Ni<sub>7</sub>Ge (space group Fm-3m) | PBEsol+DMFT | Sommerfeld parameter γ 84.40 mJ/(mol K²)
Al<sub>2</sub>HgSiSb<sub>4</sub> (space group I-42m) | r²SCAN, quasi-harmonic to first order, at constant pressure, with the electrons' part, if any | r2SCAN isobaric heat capacity at room temperature 185.6 J/(mol K)
Sn<sub>2</sub>Au<sub>6</sub>Ba (space group P4/mmm) | r2SCAN meta-GGA | energy above hull (E<sub>hull</sub>) 52 meV per atom | cohesive energy per atom 3.56 eV per atom | DOS at the Fermi level 0.26 per eV per atom | unrenormalised electronic heat capacity coefficient 5.58 mJ/(mol K²) | density ρ 12.64 g/cm³ | formation enthalpy with spin-orbit coupling -0.319 eV per atom
Ni<sub>17</sub>ScLa (space group R3m) | r2SCAN meta-GGA | energy above hull (E<sub>hull</sub>) 38 meV per atom | cohesive energy per atom 4.71 eV per atom | DOS at the Fermi level 1.07 per eV per atom | unrenormalised electronic heat capacity coefficient 47.7 mJ/(mol K²) | density ρ 8.42 g/cm³
BaLa2P (space group R-3m) | r²SCAN+rVV10 | energy above hull (E<sub>hull</sub>) 101 meV per atom | cohesive energy per atom 4.37 eV per atom | DOS at the Fermi level 0.51 per eV per atom | unrenormalised electronic heat capacity coefficient 4.84 mJ/(mol K²) | density ρ 4.61 g/cm³
Eu2Co4GeSi3 (space group P4mm) | r2SCAN meta-GGA | energy above hull (E<sub>hull</sub>) 7 meV per atom | cohesive energy per atom 4.65 eV per atom | DOS at the Fermi level 0.59 per eV per atom | unrenormalised electronic heat capacity coefficient 13.9 mJ/(mol K²) | density ρ 7.44 g/cm³
Nb2Fe3Al (space group P63/mmc) | PBEsol+DMFT | Sommerfeld parameter γ 89.52 mJ/(mol K²)
Ag12Ga6Sn (space group R-3) | r2SCAN meta-GGA | energy above hull (E<sub>hull</sub>) 59 meV per atom | cohesive energy per atom 2.83 eV per atom | DOS at the Fermi level 0.28 per eV per atom | unrenormalised electronic heat capacity coefficient 12.3 mJ/(mol K²) | density ρ 9.19 g/cm³ | formation enthalpy with spin-orbit coupling 0.047 eV per atom